Calculated properties

We ran r2SCAN with independent particles and HSE06's gap, at long wavelengths on monoclinic KN₃ (C2/m, no. 12) (gap: HSE06, wavelength: 589, thickness: 500) and found that its zero-frequency IPA refractive index n(0) is 1.72 and its IPA birefringence Δn(0) in the static limit is 0.761. When KN3 (I4/mcm) is measured, the size of the birefringence is 0.14 (at 589 nm, approximate value).
When NaSiC2 (P-3m1) (gap: HSE06, wavelength: 589, thickness: 500) is calculated with r2SCAN with independent particles and HSE06's gap, at long wavelengths, the zero-frequency IPA refractive index n(0) is 2.26 and the IPA birefringence Δn(0) in the static limit is 0.056.
We ran r2SCAN with independent particles and HSE06's gap, at long wavelengths on rhombohedral Pb₂O₃ (R3̄c, no. 167) (gap: HSE06, wavelength: 589, thickness: 500) and found that its zero-frequency IPA refractive index n(0) is 2.27 and its IPA birefringence Δn(0) in the static limit is 0.089.
We ran r2SCAN+rVV10 with independent particles and HSE06's gap, at long wavelengths on tetragonal CsNbO₂F₂ (P4/mmm, no. 123) (gap: HSE06, wavelength: 589, thickness: 500) and found that its zero-frequency IPA refractive index n(0) is 1.90 and its IPA birefringence Δn(0) in the static limit is 0.320.
When monoclinic YIn₃Cl₆ (P2₁, no. 4) (gap: G0W0, wavelength: 589, thickness: 500) is calculated with r2SCAN+rVV10 with independent particles and G0W0's gap, at long wavelengths, the zero-frequency IPA refractive index n(0) is 1.96 and the IPA birefringence Δn(0) in the static limit is 0.062.